Computed values

Within HSE, Si on Ge's site next to a vacancy of Ge in α-quartz GeO2 (P3121) (remark: the host may rearrange around Si_Ge–v_Ge(-2); Si_Ge–v_Ge(-4) may not be converged; Si_Ge–v_Ge can rearrange into a lower defect) is found to have a (2−/4−) charge transition level above the VBM of 4.70 eV and a (2−/4−) charge transition level below the CBM of 0.77 eV.

ordered LaAuSn0.5Si0.5 (P3m1, trigonal) was studied in r²SCAN, where its imaginary part of the interband dielectric function at 0.5 eV equals 12, its imaginary part of the interband dielectric function at 0.75 eV equals 11, its imaginary part of the interband dielectric function at 1 eV equals 40, its imaginary part of the interband dielectric function at 1.25 eV equals 42, its imaginary part of the interband dielectric function at 1.5 eV equals 28 and its imaginary part of the interband dielectric function at 2 eV equals 15.

Within a learned potential, amorphous Al68Si32 oxide is found to have a mass per unit volume of 2.676 g/cc, a total atom concentration of 79.549 atoms/nm³ and a mean coordination of the cations of 4.282.

BaSrAu4 (P6/mmm) was studied in r²SCAN, where its nearest-neighbour Au–Au distance equals 2.77 Å, its closest Sr–Au contact distance equals 3.34 Å and its closest Ba–Au contact distance equals 3.53 Å.

Y2MgMnO6 (yttrium magnesium manganese oxide) (C2/m, monoclinic) was studied in r2SCAN+U, where its B/G ratio equals 2.18, its speed of longitudinal sound waves equals 7.10 km/s, its transverse elastic wave velocity vt equals 3.79 km/s, its Debye-averaged speed of sound equals 4.23 km/s, its θD equals 568 K and its κL,min equals 1.7 W/(m K).

Ca3GeS4 (Pmm2, orthorhombic) was studied in r²SCAN (remark: signs depend on the cell's orientation), where its Pockels coefficient r51 equals 148 pm/V, its Pockels coefficient r33 equals 9.52 pm/V, its Pockels coefficient r13 equals 9.44 pm/V, its Pockels coefficient r42 equals 3.63 pm/V and its Pockels coefficient r23 equals 0.59 pm/V.

Within r²SCAN, YCuZrS4 (yttrium copper zirconium sulfide) (Imma, orthorhombic) is found to have a density of states effective mass for electrons of 0.21 m0, a conduction-band effective DOS at 300 K of 2.5e+18 cm^-3, an energy separation between the two lowest conduction bands of 0.46 eV, a hole effective mass mp* of 0.57 m0, a density of states effective mass of holes of 0.70 m0 and an effective density of states in the valence band at 300 K of 1.5e+19 cm^-3.

Within r2SCAN+rVV10, La3MnAlSe7 (lanthanum manganese aluminum selenide) (P63, hexagonal) (absolute temperature 600 K) is found to have a median mean free path (MFP) of heat-conducting phonons of 18 nm, a median group velocity of heat-carrying phonons of 2.1 km/s and a median heat-carrier lifetime of 5.9 ps.

Within r²SCAN, the Y-Rh-In compound YRh2In (Fm-3m, cubic) is found to have a number of 4d electrons per yttrium atom in filled states of 2.1, a centre of gravity of the occupied Y 4d states with respect to the Fermi energy of -3.03 eV, a number of 4d electrons per rhodium atom in filled states of 8.4, a centre of gravity of the occupied Rh 4d states with respect to the Fermi energy of -2.58 eV, a number of 5s electrons per indium atom in filled states of 1.1 and a centre of gravity of the occupied In 5s states with respect to the Fermi energy of -6.51 eV.

Within r²SCAN, AsCaCdH (R-3m, rhombohedral) is found to have an energy above the ground-state hull of 8 meV/atom, an atomisation energy per atom of 2.80 eV/atom and a theoretical density of 4.72 g/cc.

the Pd-Pt-Cu compound Pd5Pt2Cu (Immm, orthorhombic) was studied in r²SCAN, where its net magnetization equals 0.00 μ_B/atom.

SrIrF6 (R-3) was studied in r²SCAN, where its net magnetization equals 0.12 μ_B/atom.